Q: What does r2SCAN+D3(BJ) give for Te4As3PSe2 in Cm?
A: The average distance between As and its 6 nearest neighbours is 2.800 Å and the average distance between P and its 6 nearest neighbours is 2.761 Å.